Computed values

1. rhombohedral TaLaCa2O6 [R-3, rhombohedral]: r²SCAN hole effective mass in the ab plane 3.6 m_e, hole effective mass along c 4.0 m_e
2. monoclinic RuCoF5 [C2/c, monoclinic]: r²SCAN+U electron band mass 31.00 m_e